First-principles data

| Crystal | Symmetry | Case | Theory | Remark | Result |
|---|---|---|---|---|---|
| Co3FeSc2 | R-3m | - | PBEsol+SOC | - | magnetic moment per atom 0.7 μ_B/atom |
| CGa4N3Zr8 | P-3m1 | - | r2SCAN | - | volume-normalised absorption cross-section of a small spherical particle in water over 400–700 nm 14 μm²/μm³; volume-normalised absorption cross-section of a small spherical particle in water over 700–1350 nm 5.2 μm²/μm³ |
| AlFeTl | I4mm | - | PBEsol+DMFT | - | maximum long-time d-shell magnetic moment in the paramagnetic phase 0.849 μ_B; largest instantaneous d-electron local moment 1.862 μ_B; QP mass enhancement 2.406 |
| Ca2InZn2 | P4/mbm | substitutional lead impurity at the indium site (PbIn), 1 of 6 replaced | r²SCAN+SOC | - | DOS within ~0.4 eV of EF 0.545 states/eV per atom |
| AlGaInSb3 | Cmc21 | - | PET-MAD-S 1.6 (machine-learned potential) | - | minimum optical phonon frequency ω_min at the Γ point (imaginary modes negative) 33.71 cm^-1; average lattice thermal conductivity at 300 K 12.21 W/m-K; κl,avg (300 K, no isotope scattering) 12.31 W/m-K |
| Pd2SbSr2 | C2/c | - | r²SCAN+rVV10 | - | real part of the dielectric constant at a wavelength of 633 nm 1.4; ε2 at 633 nm 13 |
| F7NbSr | P21/m | - | r2SCAN | - | Nb–F nearest-neighbor distance 1.91 Å; Sr–F nearest-neighbor distance 2.48 Å |
| Sr2LaWO6 | C2/m | +0.5% biaxial strain in the (001) plane | PBEsol | - | DOS within ~0.2 eV of EF 0.425 states/eV per atom; energy difference ΔE with respect to the unstrained lattice 0.285 meV/atom; average in-plane stress (tensile positive) 0.737 GPa |
| RhSc3Zn | Cmcm | - | r2SCAN | - | DOS at the Fermi level 0.70 per eV per atom |
| BFN2Sr2 | Pnma | for T = 600 K | r2SCAN | - | ω at 50% κph accumulation 55 cm^-1; ω at 90% κph accumulation 142 cm^-1 |
| AuNSSi | P21/c | - | r²SCAN+rVV10 | - | computed bandgap energy 1.1 eV |
| LiPtIO6 | P-31c | - | r2SCAN | - | mean Bader basin volume V_Bader of Li 3.5 Å^3; mean Bader basin volume V_Bader of Pt 12.6 Å^3; mean Bader basin volume V_Bader of I 8.9 Å^3; mean Bader basin volume V_Bader of O 13.4 Å^3 |
| MgMn2O8V2 | Amm2 | - | r²SCAN+U | without LO-TO splitting | highest phonon wavenumber at q = 0 (without LO–TO splitting) 933 cm^-1 |
| GdNi2Sn2 | P4/nmm | - | r2SCAN | - | Vzz at the Gd nucleus 3.58 ×10²¹ V/m²; asymmetry parameter of the electric field gradient at Gd 0.05; absolute value of eQV_zz/h at the gadolinium nucleus 110 MHz; frequency of the uppermost Gd NQR line 55.0 MHz |
| CuGaPdSr | R3m | - | r2SCAN | - | incompressibility 62 GPa |
| GeNi2Se3 | Imm2 | - | r2SCAN | - | mean energy of the filled selenium 4p states measured from the Fermi level -4.49 eV |